Calculated properties

Compound  Symmetry  Case  Method  Remark  Result
Si2ON2  Cmc21  As on O's site  r²SCAN with HSE06 band edges  -  zero phonon line (electron capture at charge 0) 3.37 eV; relaxation energy (electron capture at charge 0) 0.92 eV; mean phonon energy (electron capture at charge 0) 71 meV; classical barrier to nonradiative capture (electron capture at charge 0) 1.62 eV; emission peak if radiative (electron capture at charge 0) 2.44 eV; emission width at 300 K (electron capture at charge 0) 0.64 eV
Lu2Sn2O7  Fd-3m  Sn on Lu's site  r²SCAN with HSE06 band edges  -  zero phonon line (hole capture at charge -1) 2.82 eV; relaxation energy (hole capture at charge -1) 1.07 eV; mean phonon energy (hole capture at charge -1) 51 meV; lower bound on the Huang Rhys factor (hole capture at charge -1) 20.8; classical barrier to nonradiative capture (hole capture at charge -1) 0.71 eV; emission peak if radiative (hole capture at charge -1) 1.75 eV
spinel ZnIn2O4  Fd-3m  Mn on Zn's site  r²SCAN with HSE06 band edges  further charges may be stable; Its formation energy is below zero at every Fermi level, so either the crystal takes up this defect in bulk, or a competing phase that would limit it isn't listed  zero phonon line (hole capture at charge 0) 1.58 eV
Nb2MoO8  P1  native Mo interstitial (Mo_i)  r²SCAN with HSE06 band edges  further charges may be stable  zero phonon line (hole capture at charge +5) 1.69 eV; relaxation energy (hole capture at charge +5) 1.26 eV; mean phonon energy (hole capture at charge +5) 65 meV; classical barrier to nonradiative capture (hole capture at charge +5) 0.04 eV
ordered Ga0.5Al0.5Sb  P-4m2  native Sb interstitial (Sb_i)  DFT-HSE06  -  zero phonon line (hole capture at charge -1) 0.66 eV; relaxation energy (hole capture at charge -1) 0.13 eV; mean phonon energy (hole capture at charge -1) 25 meV; classical barrier to nonradiative capture (hole capture at charge -1) 0.56 eV; emission peak if radiative (hole capture at charge -1) 0.53 eV; emission width at 300 K (hole capture at charge -1) 0.20 eV
GaAlTe3  Cc  native Te interstitial (Te_i)  r²SCAN+rVV10 with HSE06 band edges  -  zero phonon line (electron capture at charge +1) 1.07 eV; relaxation energy (electron capture at charge +1) 0.18 eV; emission peak if radiative (electron capture at charge +1) 0.89 eV; emission width at 300 K (electron capture at charge +1) 0.24 eV
SrCa2Se3  P-3m1  Ca vacancy  r²SCAN+rVV10 with HSE06 band edges  -  zero phonon line (electron capture at charge -1) 2.10 eV; relaxation energy (electron capture at charge -1) 0.42 eV; mean phonon energy (electron capture at charge -1) 22 meV; lower bound on the Huang Rhys factor (electron capture at charge -1) 19.3; classical barrier to nonradiative capture (electron capture at charge -1) 1.66 eV; emission peak if radiative (electron capture at charge -1) 1.68 eV
AgCu2PS4  I-42m  As atom occupying a S lattice site (AsS)  r²SCAN with HSE06 band edges  -  zero phonon line (hole capture at charge -1) 1.32 eV; relaxation energy (hole capture at charge -1) 0.13 eV; mean phonon energy (hole capture at charge -1) 41 meV; lower bound on the Huang Rhys factor (hole capture at charge -1) 3.1; classical barrier to nonradiative capture (hole capture at charge -1) 2.77 eV; emission peak if radiative (hole capture at charge -1) 1.19 eV